Simulation summary

vacancy-ordered double perovskite Tl2ZrCl6 (space group Fm-3m)
functional: vdW-DF-cx
ρ: 4.84 g/cm^3
energy relative to the most stable decomposition products: -76 meV/atom
expt.: density = 4.65 g/cm³

CdOsSc₂ (space group Fm3̄m)
functional: DFT-r2SCAN
ρ: 8.81 g/cm^3
E_coh: 4.69 eV atom⁻¹
density of states at the Fermi level: 0.44 per eV per atom